When rock-salt tin antimonide (SnSb) is calculated with GGA-PBEsol, the average linear CTE at 300 K is 16.56 ppm/°C, the Grüneisen coefficient at a temperature of 300 K is 2.020, the Cp(300 K) is 51.20 J/(mol K) and the S at 298.15 K is 95.96 J/(mol K). In experiments on SnSb (phase not stated), the linear thermal expansion coefficient is 15.8 10⁻⁶/K (298 K).
When CsCl-type caesium bromide (CsBr) is calculated with LDA, the average linear CTE at 300 K is 37.02 ppm/°C, the Grüneisen coefficient at a temperature of 300 K is 2.044, the Cp(300 K) is 52.78 J/(mol K) and the S at 298.15 K is 108.24 J/(mol K). When it is measured, the linear thermal expansion coefficient is 47.9 10⁻⁶/K (293 to 323 K), the Grüneisen parameter is 2 (283 K), the heat capacity is 52.9 J/(mol K) (298 K) and the standard entropy is 117 J/(mol K) (cubic).
We ran GGA-PBEsol on Al4AsP3 (space group P-43m) and found that its average linear CTE at 300 K is 3.141 ppm/°C, its Grüneisen coefficient at a temperature of 300 K is 0.473, its Cp(300 K) is 168.40 J/(mol K), its S at 298.15 K is 182.56 J/(mol K) and its birefringence (ne − no) is 0.000.
When intermetallic RhPt (space group No. 123) is calculated with PET-OMAD-S (machine-learned potential), the average linear CTE at 300 K is 8.944 ppm/°C, the Grüneisen coefficient at a temperature of 300 K is 2.703, the Cp(300 K) is 48.58 J/(mol K) and the S at 298.15 K is 68.22 J/(mol K).